Simulation summary

Formula & Space group & Case & Functional & Result \\
\hline
Al2RuSc5 & Pbam & - & r2SCAN & Sc 3d PDOS at EF (states/eV/Sc atom) 0.69; Ru 4d PDOS at EF (states/eV/Ru atom) 0.22; Al 3p PDOS at EF (states/eV/Al atom) 0.48 \\
AlIn2P2As & P3m1 & +1.6% biaxial strain in the (0001) plane, other dimensions held & TASK & calculated Eg^dir 1.622 eV \\
Ta3B2P & P6_3/mmc & - & r2SCAN & formation energy -0.9 eV per atom \\
NiMgO2 & P4/mmm & - & r2SCAN & a 2.966 Å; c-axis lattice parameter 4.187 Å; mass per unit volume 5.183 g/cm³; average distance from each atom to its closest neighbor 2.094 Å \\